First-principles data

Task: estimate the r2SCAN+rVV10 result for Cs₂TeI₄Cl₂ [I4/mmm].
Answer: unit cell volume (18 atoms) 726.8 Å³ and volume per atom 40.38 Å³